{"compound": "LiGdCu2P2", "space_group": "P-3m1, trigonal", "method": "r2SCAN", "unit cell volume (6 atoms) [Å³]": 90.78}
{"compound": "MnPt3Si", "space_group": "P4/nmm", "method": "PBE", "volume of the conventional unit cell [Å³]": 306.8, "number of atoms in the cell": 20, "volume per atom [Å³]": 15.34}